Simulation summary

We ran DFT (r2SCAN) on tetragonal CaSc$_2$Ru (P4/mmm, #123) and found that its volume of the conventional unit cell is 96.32 Å³ and its number of atoms in the cell is 4.

We ran DFT (r2SCAN) on tetragonal Cr$_2$GaGe (P4/nmm, #129) and found that its volume of the conventional unit cell (80 atoms) is 1205 Å³.

When VTi3C2N2 (P4/mmm) is calculated with DFT (r2SCAN), the volume of the conventional unit cell is 75.96 Å³ and the number of formula units Z is 1.

We ran DFT (r2SCAN) on LiTaRuGe (F-43m) and found that its volume of the conventional unit cell is 225.1 Å³ and its number of formula units Z is 4.

When rhombohedral Pd$_3$Pb$_4$ (R$\bar{3}$m, #166) is calculated with vdW-DF2, the volume of the conventional unit cell (hexagonal axes) is 577.2 Å³, the number of formula units Z is 3 and the volume per atom is 27.48 Å³.

When tetragonal Al$_2$CoRu (P4/mmm, #123) is calculated with RPBE, the volume of the conventional unit cell is 51.94 Å³ and the number of atoms in the cell is 4.

When Ge3Bi2SeTe5 (R3m) is calculated with DFT (LDA), the volume of the conventional unit cell (hexagonal axes, Z = 3) is 927.1 Å³ and the volume per atom is 28.09 Å³.

When hexagonal Sr$_3$Ca$_2$Bi$_3$ (P6$_3$/mcm, #193) is calculated with r²SCAN+rVV10, the volume of the conventional unit cell is 563.8 Å³ and the number of formula units Z is 2.

When cubic ScFe (Pm$\bar{3}$m, #221) is calculated with DFT (LDA), the volume of the conventional unit cell is 28.07 Å³, the number of formula units Z is 1 and the volume per atom is 14.04 Å³.

We ran PET-OMat-S (machine-learned potential) on hexagonal CeAgGe (P6$_3$mc, #186) and found that its volume of the conventional unit cell (Z = 2) is 138.3 Å³.

We ran DFT (r2SCAN) on orthorhombic BeSiP$_2$ (Cmmm, #65) and found that its volume of the conventional unit cell is 280.3 Å³, its number of formula units Z is 4 and its volume per atom is 17.52 Å³.

When trigonal Pb$_3$CGe$_2$ (P3m1, #156) is calculated with PW91, the volume of the conventional unit cell (6 atoms) is 173.7 Å³ and the volume per atom is 28.95 Å³.

We ran DFT-PBEsol on cubic In$_4$BiSb$_3$ (P$\bar{4}$3m, #215) and found that its volume of the conventional unit cell is 283.7 Å³ and its number of formula units Z is 1.

We ran DFT (r2SCAN) on LiEuPS4 (I41/acd) and found that its volume of the conventional unit cell is 2613 Å³ and its number of atoms in the cell is 112.

We ran HSEsol on monoclinic Mg$_8$Cd$_8$OTe$_3$Se$_{12}$ (C2, #5) and found that its volume of the conventional unit cell is 1713 Å³ and its number of formula units Z is 2.

We ran DFT (LDA) on tetragonal InAl$_2$ (I4/mmm, #139) and found that its volume of the conventional unit cell (6 atoms) is 114.2 Å³.

When tetragonal V$_7$Co (I4/mmm, #139) is calculated with hybrid DFT (HSE06), the volume of the conventional unit cell is 199.8 Å³ and the number of atoms in the cell is 16.

We ran DFT-PBE on cubic Nb$_6$SiAs (Pm$\bar{3}$, #200) and found that its volume of the conventional unit cell is 134.7 Å³ and its number of formula units Z is 1.

We ran SevenNet-0 (machine-learned potential) on L12 TiCo$_3$ (Pm$\bar{3}$m, #221) and found that its volume of the conventional unit cell (Z = 1) is 46.68 Å³ and its volume per atom is 11.67 Å³.

We ran DFT-PBEsol on Al2GaInP4 (R3m) and found that its volume of the conventional unit cell (hexagonal axes) is 516.9 Å³ and its number of atoms in the cell is 24.

We ran r²SCAN+rVV10 on tetragonal Li$_5$Pd$_2$ (P4/mbm, #127) and found that its volume of the conventional unit cell is 214.8 Å³, its number of formula units Z is 2 and its volume per atom is 15.34 Å³.

When monoclinic ZrICl (Cm, #8) is calculated with r²SCAN+D3(BJ), the volume of the conventional unit cell is 342.8 Å³ and the number of formula units Z is 4.

We ran DFT (r2SCAN) on orthorhombic Zr$_2$MoSi$_6$ (C222, #21) and found that its volume of the conventional unit cell is 277.2 Å³ and its number of formula units Z is 2.

When ZrNiP (Pnma) is calculated with DFT-PBEsol, the volume of the conventional unit cell is 165.6 Å³ and the number of formula units Z is 4.